First-principles data

r2SCAN gives rhombohedral Rh4Sc3 (R-3, No. 148) a hull distance of 24 meV per atom, a cohesive energy (E_coh) of 5.76 eV per atom, a density of states at the Fermi level of 0.56 per eV per atom, an unenhanced Sommerfeld coefficient γ of 9.24 mJ/(mol K²) and a volumetric mass density of 8.09 g/cc. r2SCAN predicts that Zr6FeSb2 (P-62m) has a hull distance of 0.0 meV per atom, a cohesive energy (E_coh) of 5.42 eV per atom, a density of states at the Fermi level of 0.64 per eV per atom, an unenhanced Sommerfeld coefficient γ of 13.50 mJ/(mol K²), a volumetric mass density of 7.26 g/cc and a ΔHf (incl. SOC) of -0.546 eV per atom. r2SCAN predicts that trigonal VHf3C2As2 (P3m1, No. 156) has a hull distance of 55 meV per atom, a cohesive energy (E_coh) of 6.54 eV per atom, a density of states at the Fermi level of 0.39 per eV per atom, an unenhanced Sommerfeld coefficient γ of 7.28 mJ/(mol K²), a volumetric mass density of 10.62 g/cc and a ΔHf (incl. SOC) of -0.949 eV per atom. r²SCAN+rVV10 gives orthorhombic RuNbTe4 (Pmn21, No. 31) a hull distance of 39 meV per atom, a cohesive energy (E_coh) of 4.35 eV per atom, a density of states at the Fermi level of 0.47 per eV per atom, an unenhanced Sommerfeld coefficient γ of 6.66 mJ/(mol K²), a volumetric mass density of 7.53 g/cc and a ΔHf (incl. SOC) of -0.439 eV per atom. r2SCAN gives rhombohedral Al7Cu2YCa2 (R-3m, No. 166) a hull distance of 17 meV per atom, a cohesive energy (E_coh) of 3.84 eV per atom, a density of states at the Fermi level of 0.36 per eV per atom, an unenhanced Sommerfeld coefficient γ of 10.2 mJ/(mol K²) and a volumetric mass density of 3.58 g/cc. r2SCAN gives orthorhombic Nb3Sc2Ge4 (Pnma, No. 62) a hull distance of 0.0 meV per atom, a cohesive energy (E_coh) of 5.55 eV per atom, a density of states at the Fermi level of 0.33 per eV per atom, an unenhanced Sommerfeld coefficient γ of 7.02 mJ/(mol K²) and a volumetric mass density of 6.90 g/cc. r2SCAN gives tetragonal IrFe3Y4Si4 (P-4m2, No. 115) a hull distance of 69 meV per atom, a cohesive energy (E_coh) of 5.36 eV per atom, a density of states at the Fermi level of 0.57 per eV per atom, an unenhanced Sommerfeld coefficient γ of 16.2 mJ/(mol K²), a volumetric mass density of 6.26 g/cc and a ΔHf (incl. SOC) of -0.666 eV per atom. r2SCAN gives tetragonal Co3W (I4/mmm, No. 139) a hull distance of 140 meV per atom, a cohesive energy (E_coh) of 5.40 eV per atom, a density of states at the Fermi level of 0.53 per eV per atom, an unenhanced Sommerfeld coefficient γ of 5.00 mJ/(mol K²), a volumetric mass density of 13.05 g/cc and a ΔHf (incl. SOC) of 0.145 eV per atom. r2SCAN predicts that monoclinic Mn5Ba2Ge4 (C2/m, No. 12) has a hull distance of 42 meV per atom, a cohesive energy (E_coh) of 3.65 eV per atom, a density of states at the Fermi level of 0.36 per eV per atom, an unenhanced Sommerfeld coefficient γ of 9.3 mJ/(mol K²) and a volumetric mass density of 5.61 g/cc. r²SCAN+U gives monoclinic FeP2O7 (P21/c, No. 14) a hull distance of 105 meV per atom, a density of states at the Fermi level of 0.31 per eV per atom, an unenhanced Sommerfeld coefficient γ of 7.2 mJ/(mol K²) and a volumetric mass density of 2.75 g/cc. r2SCAN gives tetragonal Rh4MnLa2Ge3 (P-4m2, No. 115) a hull distance of 0.0 meV per atom, a cohesive energy (E_coh) of 5.34 eV per atom, a density of states at the Fermi level of 0.57 per eV per atom, an unenhanced Sommerfeld coefficient γ of 13.4 mJ/(mol K²) and a volumetric mass density of 8.60 g/cc. r2SCAN gives KBaPb4 (F-43m) a hull distance of 27 meV per atom, a cohesive energy (E_coh) of 2.80 eV per atom, a density of states at the Fermi level of 0.58 per eV per atom, an unenhanced Sommerfeld coefficient γ of 8.16 mJ/(mol K²), a volumetric mass density of 7.86 g/cc and a ΔHf (incl. SOC) of -0.475 eV per atom.